First-principles data

Ge4VW in Pmc21 was studied in DFT (LDA), where its volume of the conventional unit cell equals 180.3 Å³, its number of formula units Z equals 2 and its volume per atom equals 15.02 Å³.
Within DFT (r2SCAN), Tl3LuCd4Zn6Mn2Sc2S18 in P2/m is found to have a volume of the conventional unit cell (Z = 2) of 1621 Å³.
Within mBEEF, AcHLiP in P4/nmm is found to have a volume of the conventional unit cell (8 atoms) of 144.9 Å³ and a volume per atom of 18.11 Å³.
Within hybrid DFT (HSE06), PbS3Sn in Cmcm is found to have a volume of the conventional unit cell of 473.9 Å³ and a number of atoms in the cell of 20.